Task: estimate the PBEsol+DMFT result for β-V2N (P-31m).
Answer: Sommerfeld coefficient 4.941 mJ/(mol K²)

Q: What does PBEsol+DMFT give for Mo2Co3Ni (P-6m2)?
A: The Sommerfeld coefficient is 43.014 mJ/(mol K²).

Q: What does PBEsol+DMFT give for orthorhombic strontium rhodium oxide (SrRhO₃) (No. 74)?
A: The Sommerfeld coefficient is 22.855 mJ/(mol K²).

Task: estimate the PBEsol+DMFT result for C54 TiSi2 (Fddd).
Answer: Sommerfeld coefficient 2.895 mJ/(mol K²)
In experiments on it, the Sommerfeld coefficient is 3.36 mJ/(mol K²) (face-centred orthorhombic, single crystal, low-temperature heat capacity).

Task: estimate the PBEsol+DMFT result for Ta5Mn4Co (P4/mmm) (at 16 GPa).
Answer: Sommerfeld coefficient 28.27 mJ/(mol K²)

Task: estimate the PBEsol+DMFT result for Li2CuNi5 (I4/mmm).
Answer: Sommerfeld coefficient 59.896 mJ/(mol K²)

Q: What does PBEsol+DMFT give for cubic LaRu intermetallic (No. 221)?
A: The Sommerfeld coefficient is 3.874 mJ/(mol K²).

Q: What does PBEsol+DMFT give for rhombohedral WPd₄ intermetallic (No. 166)?
A: The Sommerfeld coefficient is 10.980 mJ/(mol K²).

Q: What does PBEsol+DMFT give for Sr2Ni2As2N (C2/m)?
A: The Sommerfeld coefficient is 11.165 mJ/(mol K²).

Q: What does PBEsol+DMFT give for Nb2Ta2AlGa (P-6m2) (1 + 1 superlattice)?
A: The Sommerfeld coefficient is 11.742 mJ/(mol K²).

Q: What does PBEsol+DMFT give for orthorhombic C₂NV₃ (No. 71) ((001) biaxial strain, ε = +1.5%)?
A: The Sommerfeld coefficient is 12.276 mJ/(mol K²).

Task: estimate the PBEsol+DMFT result for ZrNiBi (Cmcm).
Answer: Sommerfeld coefficient 4.290 mJ/(mol K²)

Task: estimate the PBEsol+DMFT result for cubic yttrium copper oxide (YCuO₃) (No. 221) (cell parameters taken from LaCuO₃).
Answer: Sommerfeld coefficient 3.360 mJ/(mol K²)

Task: estimate the PBEsol+DMFT result for the (100) facet of tetragonal AsLaORh (No. 129) (thickness t = 4.1 Å).
Answer: Sommerfeld coefficient 16.912 mJ/(mol K²)

Q: What does PBEsol+DMFT give for tetragonal vanadium selenide (V₂Se) (No. 129) (+1.6% [001] uniaxial strain)?
A: The Sommerfeld coefficient is 8.451 mJ/(mol K²).

Task: estimate the PBEsol+DMFT result for cubic Sc₂RuIr intermetallic (No. 225).
Answer: Sommerfeld coefficient 4.544 mJ/(mol K²)

Q: What does PBEsol+DMFT give for orthorhombic HfNi₄Ga intermetallic (No. 65)?
A: The Sommerfeld coefficient is 11.106 mJ/(mol K²).

Q: What does PBEsol+DMFT give for tetragonal barium titanium ruthenium oxide (Ba₂TiRuO₆) (No. 123) (P4/mmm-type order, 67% pairs of dissimilar atoms)?
A: The Sommerfeld coefficient is 35.16 mJ/(mol K²).

Q: What does PBEsol+DMFT give for monoclinic tantalum niobium tungsten carbide (TaNbW₂C₂) (No. 6)?
A: The Sommerfeld coefficient is 5.790 mJ/(mol K²).

Q: What does PBEsol+DMFT give for tetragonal chromium zinc silicide (Cr₆ZnSi) (No. 123)?
A: The Sommerfeld coefficient is 40.856 mJ/(mol K²).

Task: estimate the PBEsol+DMFT result for CoRu7 (Fm-3m).
Answer: Sommerfeld coefficient 24.888 mJ/(mol K²)

Q: What does PBEsol+DMFT give for cubic VIn₄ intermetallic (No. 229)?
A: The Sommerfeld coefficient is 26.810 mJ/(mol K²).

Q: What does PBEsol+DMFT give for tetragonal lanthanum nickel aluminum silicide (La₂Ni₄Al₃Si) (No. 115) (cell parameters taken from La₂Pd₄Al₃Si)?
A: The Sommerfeld coefficient is 21.68 mJ/(mol K²).

Task: estimate the PBEsol+DMFT result for orthorhombic PtCoAl intermetallic (No. 62).
Answer: Sommerfeld coefficient 17.679 mJ/(mol K²)